DFT results

Within DFT (r2SCAN), ZnIn₂Se₃S (P1, triclinic) is found to have a band gap's slope at 300 K (by vibrations at a fixed lattice) of -0.53 meV/K, a band gap's zero point shift (by vibrations at a fixed lattice) of -73 meV and a band gap's shift at 300 K (by vibrations at a fixed lattice) of -194 meV.

Ba₃Al₅ (P6₃/mmc, hexagonal) was studied in DFT (r2SCAN), where its density equals 3.87 g/cm³, its energy above competing phases equals 4 meV/atom, its cohesive energy equals 3.30 eV/atom and its states at Fermi level equals 0.42 per eV per atom.

Ta₂Nb₇ (C2/m, monoclinic) was studied in hybrid DFT (HSE06), where its volume equals 17.9 Å³ per atom.

Within DFT (r2SCAN), BaLa₂O₄ (Cmcm, orthorhombic) is found to have a formation energy of -3.39 eV per atom.

LiBa₄Sb₃O₁₂ (Im-3m, cubic) was studied in DFT (r2SCAN), where its electrons per atom (filled shells, O 2p) equals 5.2 and its band centre from the valence band top (filled shells, O 2p) equals -1.80 eV.

Ta₅WMo₄ (P4/mmm, tetragonal) was studied in DFT (r2SCAN), where its states at the Fermi level per eV per atom of its element (Ta 5d) equals 0.41, its states at the Fermi level per eV per atom of its element (W 5d) equals 0.65 and its states at the Fermi level per eV per atom of its element (Mo 4d) equals 0.63.

Within hybrid DFT (HSE06), LiBiHgF6 (P-31c) is found to have a calculated band gap of 4.29 eV.

Within r2SCAN+U, UPuO5 (C2/c) is found to have a mean Bader charge (U) of 3.08 e, a mean Bader charge (Pu) of 2.54 e and a mean Bader charge (O) of -1.12 e.

Li₅CuO₄ (C2/m, monoclinic) was studied in evGW@r2SCAN, where its calculated band gap equals 4.59 eV.

LiAgCu₂Br₄ (I-42m, tetragonal) was studied in hybrid DFT (HSE06), where its calculated band gap equals 2.73 eV.

orthorhombic IrGe (001) on top of cubic YPt₃ (100) was studied in r2SCAN+rVV10, where its work of separation equals 3.40 J/m², its shortest distance across equals 2.40 Å and its contact potential equals -0.51 eV.

Within DFT (r2SCAN), Y₅Ga₂Bi₂ (Cmce, orthorhombic) is found to have a density of 6.69 g/cm³, an energy above competing phases of -26 meV/atom, a cohesive energy of 4.32 eV/atom and a states at Fermi level of 0.25 per eV per atom.